Simulation summary

| compound | symmetry | case | method | remark | result | measured |
|---|---|---|---|---|---|---|
| ZrSeTe | - | Y-on-Zr substitution in a sheet, 14.3% Y | PBEsol | - | vertical distance between the top and bottom atoms 3.440 Å; average distance from the impurity site to the 6 nearest atoms 2.910 Å; relative variation of the area per atom 1.704 % | - |
| orthorhombic CuSe | Pmmn | - | r2SCAN+rVV10 | - | total magnetic moment per atom 0.0 μ_B/atom | - |
| URuGe | Pnma | - | r2SCAN | the magnetic order is undecided | largest local moment 1.90 μB; Fermi-level spin polarization magnitude 0.0 % | - |
| cubic Al3Ti | - | - | r2SCAN | - | density 3.45 g/cm^3; energy above the convex hull of competing phases 33 meV/atom; energy of cohesion 4.27 eV per atom; N(EF) 0.55 per eV per atom | Al3Ti (I4/mmm): density = 3.3 g/cm³ |
| Ni2RhPt2 | P4/m | - | r2SCAN | - | formation energy from the elements -0.1 eV per atom | - |
| KV3Sb5 | P6/mmm | - | r2SCAN+rVV10 | - | theoretical bandgap energy 0.0 eV | band gap = 0 eV (a metal, no gap) |
| TiP | P63/mmc | - | PBEsol | - | density 4.269 g/cm^3; mean NN distance 2.486 Å; a-axis lattice constant 3.445 Å; unit cell dimension c 5.968 Å; avg. NN distance at the Ti site (6 neighbors) 2.486 Å | TiP (hexagonal, P63/mmc): density = 4.27 g/cm³ (theoretical density) |
| tetragonal Mn2CoCuSe4 | I-4 | transition: Curie | r2SCAN linear response | - | paramagnetic Curie temperature θp from linear-response theory -457 K; magnon band width W_mag (linear-response method) 170 meV; spin-wave stiffness D from linear response 548 meV Å² | - |